DFT results

* monoclinic Mn1 Se4 Ti1 (#10): r2SCAN+rVV10 barrier to sliding 1.99 meV/Å², barrier to sliding, at the harder gap if there are two 1.99 meV/Å²
* orthorhombic GeS: optB86b-vdW barrier to sliding 8.65 meV/Å²
* trigonal Ga2 Mn2 Se5 (#164): r2SCAN+rVV10 barrier to sliding 1.47 meV/Å², barrier to sliding, at the harder gap if there are two 1.47 meV/Å²
* 1T-TiSeS (#156): optB86b-vdW barrier to sliding 3.65 meV/Å², barrier to sliding, at the harder gap if there are two 3.65 meV/Å²
* monoclinic GeAs: r2SCAN+D4 barrier to sliding 2.62 meV/Å², barrier to sliding, at the harder gap if there are two 2.62 meV/Å²
* hexagonal Al1 Se1 (#194): r2SCAN+rVV10 barrier to sliding 1.11 meV/Å², barrier to sliding, at the harder gap if there are two 1.11 meV/Å²
* monoclinic Ga2 Te5 (#12): r2SCAN+rVV10 barrier to sliding 3.65 meV/Å², barrier to sliding, at the harder gap if there are two 3.65 meV/Å²
* rhombohedral Ag1 I3 V1 (#148): r2SCAN+U+rVV10 barrier to sliding 1.49 meV/Å²
* trigonal Ba2 N1 (#164): r2SCAN+rVV10 barrier to sliding 0.15 meV/Å², barrier to sliding, at the harder gap if there are two 0.15 meV/Å²
* trigonal Cu1 Nb2 S4 (#156): r2SCAN+rVV10 barrier to sliding 2.67 meV/Å², barrier to sliding, at the harder gap if there are two 2.67 meV/Å²
* rhombohedral Ac1 Rh1 Sr1 (#166): rev-vdW-DF2 barrier to sliding 2.43 meV/Å², barrier to sliding, at the harder gap if there are two 2.43 meV/Å²
* rhombohedral Cr1 Se8 Ti3 (#166): r2SCAN+rVV10 barrier to sliding 2.93 meV/Å², barrier to sliding, at the harder gap if there are two 2.93 meV/Å²